r²SCAN run on Ag5PO4 in Pmn21, #31 finished: net moment = 0.00 μB/formula unit
r2SCAN+U run on NiFe2O4 (diiron nickel tetraoxide) in P-1, #2 finished: net moment per formula unit = 0.00 μB
optPBE-vdW run on Al3Ni2Mn in P4/mmm, #123 finished: net magnetic moment = 1.94 μB/formula unit
r²SCAN run on Ga5Si11As4 in P-4m2, #115 finished: magnetic moment per formula unit = 0.00 μB